DFT results

- Sr2Ir3AuGa4 (space group P-4m2): DFT (r2SCAN) E_hull 70 meV per atom, atomization energy per atom 4.58 eV/atom, DOS(E_F) 0.44 per eV per atom, bare linear specific-heat coefficient γ_b 10.3 mJ/(mol K²), mass per unit volume 10.5 g/cm³, formation energy per atom including spin-orbit coupling -0.592 eV/atom